DFT results

compound  symmetry  system  functional  result
V2OF4  #15  -  r²SCAN+U shifted to the HSE06 gap  refractive index at 589 nm for light polarized nearly perpendicular to the ab plane 1.65; refractive index at 589 nm for light polarized at 4° to b 1.66; index of refraction at 6° to the a-axis for a wavelength of 589 nm 3.48
Bi4As3S(10-1) surface  #6  2 Bi termination above AsS  r²SCAN+rVV10  workfunction 4.0 eV
AgAu2Cu5  #65  -  r2SCAN  density of states within about 0.4 eV of the Fermi energy 0.267 states/eV per atom; highest Γ-point phonon frequency of the simulation cell 210.8 cm^-1; mixing energy relative to Au3Cu5 and Ag3Cu5 in the Cmmm structure -18.77 meV per atom
Li2CeBr6  #163  -  r²SCAN+rVV10  m* of holes parallel to the (001) plane 8.2 m0; effective mass of holes in the c direction 1.8 m0